At the PBEsol level, In₃SbTe₂ (I4/mmm) shows a unit cell volume of 341.8 Å³ and a number of formula units Z of 2. At the PBEsol level, HfO₆Sn₅ (P6̄) shows a cell volume V (Z = 1) of 190.2 Å³ and a volume per atom of 15.85 Å³. According to PET-OMAD-S (machine-learned potential), Ba₂PbSe₃SrTe (Pm) has a cell volume (8 atoms) of 269.8 Å³ and a volume per atom of 33.73 Å³. According to r²SCAN+rVV10, BaHf6N8 (Pmm2) has a volume of the unit cell (30 atoms) of 421.2 Å³. At the PBEsol level, cubic perovskite BaMoO3 (Pm-3m) shows a unit cell volume (5 atoms) of 64.76 Å³. At the r²SCAN+rVV10 level, C₁₄H₉IN₂ (P1̄) shows a volume of the conventional unit cell (52 atoms) of 578.8 Å³ and a volume per atom of 11.13 Å³. At the r²SCANh level, LiGaS2 (Pna21) shows a cell volume (16 atoms) of 320.6 Å³ and a volume per atom of 20.04 Å³. At the SevenNet-l3i5 (machine-learned potential) level, As₂Br₃Ca₆I₃ (P4̄m2) shows a cell volume of 458.0 Å³ and a number of formula units Z of 1. According to r2SCAN, BIr₂Mn (R3m) has a volume of the unit cell (hexagonal axes, Z = 3) of 148.8 Å³. According to r2SCAN, GaHf₂Nb (P4/mmm) has a unit cell volume of 76.48 Å³ and a number of formula units Z of 1. According to WC, AgSiSr (P6₃/mmc) has a unit cell volume (6 atoms) of 147.2 Å³. At the r²SCAN+SOC level, CuHfPdPt (I4̄m2) shows a unit cell volume of 122.5 Å³ and a number of atoms in the cell of 8.